Simulation summary

GGA-PBEsol run on HfNbMn2 (P4/mmm) finished: total magnetic moment = 0.35 μB per formula unit
HSE run on Co₃MnLi₄O₈ (P2/m) (remark: another spin order may be lower) finished: magnetic moment = 6.00 μB/formula unit
r²SCAN run on RhThGe (Cmcm) finished: total spin moment = 0.00 μB/formula unit
r²SCAN run on SnYSr₂N₃ (Pnma) finished: magnetic moment = 0.00 μB/formula unit